Pb3SnO [Pm-3m] by DFT-r2SCAN -> unit cell volume (Z = 1) 128.5 Å³
Hf3Ti3Sb2As [No. 189] by DFT-r2SCAN -> conventional cell volume (9 atoms) 172.3 Å³
NbIrPb [No. 216] by SevenNet-0 (machine-learned potential) -> cell volume (Z = 4) 255.8 Å³, volume per atom 21.32 Å³
WSiC2 [No. 186] by DFT-PBE -> cell volume 94.32 Å³, number of formula units Z 2
SrCa2Zn4 [Immm] by DFT (LDA) -> unit-cell volume (Z = 2) 328.4 Å³
ordered Ta0.5Nb0.5P [No. 44] by DFT-PBE -> unit cell volume 127.6 Å³, number of atoms in the cell 8
Fe3ZnC [Pm-3m] by DFT (LDA) -> conventional cell volume 50.39 Å³, number of atoms in the cell 5, volume per atom 10.08 Å³
Mn2O(AsO4) [No. 15] by DFT-r2SCAN -> volume of the unit cell 393.9 Å³, number of atoms in the cell 32, volume per atom 12.31 Å³